r²SCAN gives YZr2RhPt2Zn3 [No. 38] a resistivity times mean free path along worst axis of 17.2 ×10⁻¹⁶ Ω m². HSE06+D3(BJ) gives Sb4O2S2TeSe [No. 8] (remark: without LO-TO splitting) a top optical phonon of 608 cm-1. r²SCAN predicts that Hf2CuSi4 [Cmcm] has an energy of formation of -0.52 eV/atom. HSEsol gives Pd2Ni2Zn3(10-11) [No. 166] (slab thickness = 3.5 Å) a work function of 4.25 eV. strained cells' levels (r²SCAN, without spin-orbit coupling) gives titania-II (temperature: 300, bands: hse06, carriers: holes, doping: 19) a holes' deformation potential of 2.3 eV. r²SCAN gives Zr4ON3 [No. 65] a mean on site force constant (Zr) of 214 N/m, a mean on site force constant (O) of 112 N/m and a mean on site force constant (N) of 196 N/m. r²SCAN+rVV10 predicts that LaYbSe3 [Cmcm] has a theoretical band gap of 0.00 eV. r²SCAN predicts that Mg8Au2Ga [No. 12] has a shear modulus of 27.0 GPa, a Young's modulus of 69.6 GPa, a Poisson ratio of 0.29, a density of 5.00 g/cm³, a hydrostatic bulk modulus of 54.2 GPa and a universal anisotropy index of 1.1. r²SCAN gives Ba3Pd2 [R-3c] a quadrupole coupling size (Pd) of 32.0 MHz and a highest NQR line (Pd) of 9.59 MHz. r²SCAN gives Pt15Zn4Sb [No. 123] a permittivity at 633 nm (ε1) of -3.8 and a permittivity at 633 nm (ε2) of 31. r²SCAN predicts that ScZrAgIn [No. 216] has a colour CIELAB (L*) of 74, a colour CIELAB (a*) of -2, a colour CIELAB (b*) of 4 and a colour CIELAB (C*) of 5. HSE03 gives MnCo2Ni9 [No. 123] a theoretical band gap of 0.00 eV. HSE06 predicts that the (N_O + Ti_Zr) complex in m-zirconium oxide has a transition level above valence band (+4/+3) of 1.09 eV, a transition level below conduction band (+4/+3) of 4.12 eV, a transition level above valence band (+3/+2) of 1.96 eV, a transition level below conduction band (+3/+2) of 3.25 eV, a transition level above valence band (+2/-1) of 2.00 eV and a transition level below conduction band (+2/-1) of 3.21 eV. r²SCAN gives V3NbN4 [No. 139] a density of states within about 0.2 eV of the Fermi level of 0.785 states/eV per atom. r²SCAN gives Rh7Sn3 [No. 12] an interband ε2 (0.5 eV) of 67, an interband ε2 (0.75 eV) of 66, an interband ε2 (1 eV) of 56, an interband ε2 (1.25 eV) of 47, an interband ε2 (1.5 eV) of 42 and an interband ε2 (2 eV) of 30. r²SCAN predicts that the 99Ru Mössbauer resonance in CoRuIr [No. 44] has an isomer shift against Ru metal (Ru) of -0.04 mm/s, a quadrupole coupling (Ru) of -0.10 mm/s, a field gradient Vzz (Ru) of -1.32 ×10²¹ V/m² and a field gradient's asymmetry (Ru) of 0.24. r²SCAN predicts that W2AlC [No. 8] has a lattice constant a of 5.056 Å, a lattice constant b of 2.920 Å, a lattice constant c of 7.265 Å, a density of 12.94 g/cm³, a mean distance to the nearest neighbour of 2.299 Å and a mean distance from Al to its 12 nearest neighbours of 2.850 Å. MACE-MPA-0 (machine-learned potential) gives Au7Pd2In2 [No. 71] an energy of formation of -0.18 eV/atom. r²SCAN+rVV10 gives LaSnS [No. 129] an energy of formation of -1.66 eV/atom. r²SCAN shifted to the HSE06 gap gives RbSiH5 [No. 46] an onset of direct absorption at 1 per μm of 3.72 eV, a theoretical onset above band gap of 0.40 eV, an onset of direct absorption at 10 per μm of 4.46 eV, a direct absorption at 589 nm of 0.00 per μm and an efficiency of an ideal solar cell 0.5 μm thick by direct absorption of 0.4 %. r²SCAN predicts that Sc2P3N7 [No. 113] has a largest shear thickness coupling k2 of 2.0 %, a largest clamped film e31f of 0.57 C/m² and a largest harvesting figure of 2.5 GPa. r²SCAN+rVV10 gives melt-quenched amorphous Ge6Sb6Te88 (remark: a learned potential made the glass) a harmonic heat capacity (100 K) of 0.171 J/(g K), a harmonic heat capacity (150 K) of 0.186 J/(g K), a harmonic heat capacity (200 K) of 0.192 J/(g K), a harmonic heat capacity (250 K) of 0.195 J/(g K), a harmonic heat capacity (300 K) of 0.197 J/(g K) and a harmonic heat capacity (400 K) of 0.199 J/(g K). r²SCAN+rVV10 with HSE06 band edges predicts that Mg on Na's site in antifluorite Na2Se [Fm-3m] has a transition level above valence band (+1/0) of 2.96 eV and a transition level below conduction band (+1/0) of 0.09 eV. r²SCAN+SOC gives negative charge carriers (e⁻) in ZnGa3ON3 [No. 1] a Seebeck coefficient at 600 K (doping 1e+18 per cm³) of -370 μV/K, a Seebeck coefficient at 600 K (doping 1e+19 per cm³) of -184 μV/K and a Seebeck coefficient at 600 K (doping 1e+20 per cm³) of -59 μV/K.